1. Zr$_{3}$TiFe$_{2}$As$_{3}$ in Amm2: r²SCAN volume of the unit cell 297.8 Å³, number of formula units Z 2
2. Ti4Te3Se in C2: HSE volume of the unit cell (16 atoms) 315.2 Å³
3. Tl$_{2}$LiFeF$_{6}$ in P$\bar{3}$m1: SevenNet-0 (machine-learned potential) volume of the unit cell 162.6 Å³, number of atoms in the cell 10
4. Ca$_{2}$LaTaN$_{4}$ in Pmn2$_{1}$: r²SCAN volume of the unit cell 281.6 Å³, number of atoms in the cell 16, volume per atom 17.60 Å³
5. K$_{5}$LiSb$_{2}$ in R$\bar{3}$m: PET-OMAD-S+D3(BJ) (machine-learned potential) volume of the unit cell (hexagonal axes) 807.9 Å³, number of formula units Z 3
6. Fe$_{2}$PF in R$\bar{3}$m: GGA-PBEsol (remark: doubtful: the cell's symmetry or starting geometry may have kept it from a lower structure) volume of the unit cell (hexagonal axes, 12 atoms) 143.3 Å³
7. zinc-blende manganous oxide: HSE volume of the unit cell (8 atoms) 109.6 Å³
8. Rb$_{2}$NdScSe$_{4}$ in P$\bar{3}$m1: r2SCAN+rVV10 volume of the unit cell (8 atoms) 238.0 Å³, volume per atom 29.75 Å³